{"compound": "C2O6SbTl", "space_group": "C2/c", "method": "r²SCAN+rVV10 shifted to the HSE06 gap", "E_onset (direct absorption, α = 1/μm) [eV]": 4.94, "calculated E_onset − Eg [eV]": 0.52, "E_onset (direct absorption, α = 10/μm) [eV]": 5.30, "589 nm absorption coefficient due to k-conserving transitions [per μm]": 0.00, "maximum theoretical PV efficiency for a 0.5-micrometer-thick absorber (direct absorption only) [%]": 0.0}
{"compound": "CrLa3O12Ti3", "space_group": "P1", "method": "r²SCAN+U shifted to the HSE06 gap", "E_onset (direct absorption, α = 1/μm) [eV]": 3.65, "calculated E_onset − Eg [eV]": 0.44, "E_onset (direct absorption, α = 10/μm) [eV]": 3.78, "589 nm absorption coefficient due to k-conserving transitions [per μm]": 0.00, "maximum theoretical PV efficiency for a 0.5-micrometer-thick absorber (direct absorption only) [%]": 0.8}